Simulation summary

| compound | symmetry | theory | result |
|---|---|---|---|
| C16H16N2O2S2 | C2/c | r2SCAN+SOC | magnitude of the valence-band spin splitting 0.00 meV; VB spin-splitting coefficient α 0.00 eV Å; conduction band spin-splitting energy 0.00 meV; conduction-band spin-splitting constant α 0.00 eV Å |
| Cs2PdH4F10 | P21/c | r2SCAN+SOC | magnitude of the valence-band spin splitting 0.00 meV; VB spin-splitting coefficient α 0.00 eV Å; conduction band spin-splitting energy 0.00 meV; conduction-band spin-splitting constant α 0.00 eV Å |
| NiP2O7 | P21 | r2SCAN+SOC | magnitude of the valence-band spin splitting 0.00 meV; conduction band spin-splitting energy 8 meV |
| Rb4Nb2Si8O23 | P-1 | r2SCAN+SOC | magnitude of the valence-band spin splitting 0.00 meV; VB spin-splitting coefficient α 0.00 eV Å; conduction band spin-splitting energy 0.00 meV; conduction-band spin-splitting constant α 0.00 eV Å |
| Sr2P7Br | P21/m | r2SCAN+SOC | magnitude of the valence-band spin splitting 0.00 meV; VB spin-splitting coefficient α 0.00 eV Å; conduction band spin-splitting energy 0.00 meV; conduction-band spin-splitting constant α 0.00 eV Å |
| Ba2InSe4 | P-1 | r2SCAN+SOC | magnitude of the valence-band spin splitting 0.00 meV; VB spin-splitting coefficient α 0.00 eV Å; conduction band spin-splitting energy 0.00 meV; conduction-band spin-splitting constant α 0.00 eV Å |
| Na2Hf(BO3)2 | R-3 | r2SCAN+SOC | magnitude of the valence-band spin splitting 0.00 meV; VB spin-splitting coefficient α 0.00 eV Å; conduction band spin-splitting energy 0.00 meV; conduction-band spin-splitting constant α 0.00 eV Å |
| C14H20Br2O2 | P21/c | r2SCAN+SOC | magnitude of the valence-band spin splitting 0.00 meV; VB spin-splitting coefficient α 0.00 eV Å; conduction band spin-splitting energy 0.00 meV; conduction-band spin-splitting constant α 0.00 eV Å |
| HfZr3O8 | I-42m | r2SCAN+SOC | magnitude of the valence-band spin splitting 8 meV; conduction band spin-splitting energy 0.00 meV |
| CsAgThS3 | Cmcm | r2SCAN+SOC | magnitude of the valence-band spin splitting 0.00 meV; VB spin-splitting coefficient α 0.00 eV Å; conduction band spin-splitting energy 0.00 meV; conduction-band spin-splitting constant α 0.00 eV Å |
| C26H42N4 | P-1 | r2SCAN+SOC | magnitude of the valence-band spin splitting 0.00 meV; VB spin-splitting coefficient α 0.00 eV Å; conduction band spin-splitting energy 0.00 meV; conduction-band spin-splitting constant α 0.00 eV Å |
| ZnSe | R3m | r2SCAN+SOC | magnitude of the valence-band spin splitting 0.00 meV; conduction band spin-splitting energy 0.00 meV |
| BiPS4 | Ibca | r2SCAN+SOC | magnitude of the valence-band spin splitting 0.00 meV; VB spin-splitting coefficient α 0.00 eV Å; conduction band spin-splitting energy 0.00 meV; conduction-band spin-splitting constant α 0.00 eV Å |
| Tl2CaHgF6 | P-1 | r2SCAN+SOC | magnitude of the valence-band spin splitting 0.00 meV; VB spin-splitting coefficient α 0.00 eV Å; conduction band spin-splitting energy 0.00 meV; conduction-band spin-splitting constant α 0.00 eV Å |
| Cs5NaBr6 | C2/m | r2SCAN+SOC | magnitude of the valence-band spin splitting 0.00 meV; VB spin-splitting coefficient α 0.00 eV Å; conduction band spin-splitting energy 0.00 meV; conduction-band spin-splitting constant α 0.00 eV Å |
| Ca2TiSnSi2O10 | P-1 | r2SCAN+SOC | magnitude of the valence-band spin splitting 0.00 meV; VB spin-splitting coefficient α 0.00 eV Å; conduction band spin-splitting energy 0.00 meV; conduction-band spin-splitting constant α 0.00 eV Å |